DFT results

r2SCAN+rVV10 predicts that Y2SbS in R-3m, #166 has a cell volume (hexagonal axes, Z = 3) of 300.6 Å³ and a volume per atom of 25.05 Å³.

r2SCANh gives AgLaSrH6 in I4mm, #107 a unit-cell volume (Z = 2) of 216.7 Å³.

DFT-PBE gives Hf2Ba2N3F3 in P-4m2, #115 a volume of the unit cell of 159.2 Å³ and a number of atoms in the cell of 10.

r2SCAN+rVV10 predicts that Mg4NdCaSb4 in P-3m1, #164 has a volume of the conventional unit cell (10 atoms) of 280.0 Å³.

DFT-r2SCAN gives NaLiCa2Cl6 in R3 a cell volume (hexagonal axes) of 741.1 Å³ and a number of formula units Z of 3.

MS2 gives LaB6 in Pm-3m, #221 a unit cell volume of 70.71 Å³ and a number of formula units Z of 1.

rMS-RPBEl gives HfYP2 in R-3m, #166 a unit cell volume (hexagonal axes) of 240.9 Å³ and a number of formula units Z of 3.

rigid-ion Morse (force field) gives TiSnSr2O6 in P4/mmm, #123 a unit cell volume (Z = 1) of 127.8 Å³.

r2SCAN+SOC gives In4NP3 in Pmm2 a conventional cell volume (Z = 1) of 182.4 Å³.

DFT-r2SCAN gives Hf2Co6B in Fm-3m a unit cell volume of 419.4 Å³ and a number of formula units Z of 4.

Stillinger-Weber (force field) gives Zn6CdSe7 in R3m, #160 a volume of the unit cell (hexagonal axes) of 984.2 Å³ and a number of formula units Z of 3.

DFT (LDA) gives La2In in I4/mmm, #139 a conventional cell volume of 169.5 Å³ and a number of atoms in the cell of 6.